compound, space group, theory, result
gold tin telluride Au₂SnTe₃, No. 44, r²SCAN+rVV10, mean interband ε2 from 800 to 2500 nm 14
sodium gallium chromium oxide Na₄GaCr₃O₈, No. 166, r²SCAN+U, energy above hull 6 meV/atom; density 4.54 g/cm³